Computed values

r²SCAN+rVV10 predicts that Li2LaBiSe4 (P2/m) has a unit cell volume (Z = 1) of 197.8 Å³.
PBEsol predicts that Cs2KSbF6 (Fm-3m) has a unit cell volume (Z = 4) of 843.1 Å³.
r2SCAN predicts that trigonal Hf3ZrSb2As2 (P3m1, no. 156) has a cell volume V of 174.4 Å³ and a number of formula units Z of 1.
HSE06 predicts that BaCaHg2Al2 (P-3m1) has a volume of the unit cell of 162.8 Å³, a number of formula units Z of 1 and a volume per atom of 27.14 Å³.
r2SCAN predicts that VW2Si6 (I4/mmm) has a unit cell volume of 236.4 Å³ and a number of formula units Z of 2.
GFN1-xTB (tight binding) predicts that β-Cu2HgI4 has a conventional cell volume (Z = 2) of 468.7 Å³.
r²SCAN+rVV10 predicts that monoclinic CuCd2InSe4 (Cm, no. 8) has a unit-cell volume of 419.7 Å³, a number of atoms in the cell of 16 and a volume per atom of 26.23 Å³.
MACE-MPA-0 (machine-learned potential) gives BaLaNiRuO6 (I-4) a volume of the unit cell (20 atoms) of 259.5 Å³ and a volume per atom of 12.98 Å³.
MACE-MPA-0+D3(BJ) (machine-learned potential) gives monoclinic Sb2OSe2 (C2/m, no. 12) a volume of the unit cell of 469.0 Å³ and a number of formula units Z of 4.
MS1 gives tetragonal PbGeAs2 (I-42d, no. 122) a cell volume V (Z = 4) of 420.2 Å³.
r²SCAN+rVV10 gives Sn3SiS8 (C2/m) a unit cell volume of 1100 Å³ and a number of atoms in the cell of 48.
WC gives tetragonal In2AlAsSb2 (I-4m2, no. 119) a cell volume (12 atoms) of 364.5 Å³ and a volume per atom of 30.37 Å³.
r²SCAN+D4 predicts that wurtzite CdSe (P63mc) has a unit-cell volume (4 atoms) of 114.1 Å³.
PBEsol predicts that tetragonal LaCuCoP2 (I-4m2, no. 119) has a volume of the unit cell (10 atoms) of 154.5 Å³ and a volume per atom of 15.45 Å³.
PBEsol gives monoclinic PtTe5 (P2/m, no. 10) a volume of the conventional unit cell (6 atoms) of 169.3 Å³.
optB88-vdW gives lacunar spinel GaNb4S8 a volume of the unit cell (Z = 4) of 1016 Å³.
PBE predicts that NiAs-type CrSb (P6_3/mmc, no. 194) has a volume of the conventional unit cell of 82.38 Å³ and a number of formula units Z of 2.
EAM (force field) gives rhombohedral CoAg (R-3m, no. 166) a cell volume (hexagonal axes, 6 atoms) of 85.78 Å³.
r2SCAN gives orthorhombic VFe3 (Fmmm, no. 69) (remark: doubtful) a cell volume of 194.9 Å³ and a number of atoms in the cell of 16.
SCAN predicts that InAl3As2P2 (Pmm2) has a conventional cell volume of 181.9 Å³ and a number of formula units Z of 1.
HSE06 predicts that orthorhombic HfTiNi6 (Cmmm, no. 65) has a unit cell volume of 193.1 Å³ and a number of formula units Z of 2.
r2SCAN predicts that PbMgO3 (R-3) has a unit cell volume (hexagonal axes, 30 atoms) of 365.7 Å³.
r2SCAN gives orthorhombic Cu5NiSn2 (Pmm2, no. 25) a unit cell volume of 109.9 Å³ and a number of formula units Z of 1.
rVV10 gives triclinic Mo4Se5STe2 (P1, no. 1) a conventional cell volume of 267.9 Å³ and a number of atoms in the cell of 12.